First-principles data

formula, symmetry, theory, result
scandium niobate, Pmn2₁, MACE-MPA-0 (machine-learned potential), conventional cell volume (12 atoms) 144.6 Å³
In₂AsSb, P4̄m2, LDA, volume of the unit cell (4 atoms) 122.5 Å³
PtGe2, Fm-3m, PBEsol, unit cell volume (Z = 4) 215.8 Å³; volume per atom 17.99 Å³
rocksalt ytterbium arsenide, -, PBE, volume of the conventional unit cell 195.7 Å³; number of atoms in the cell 8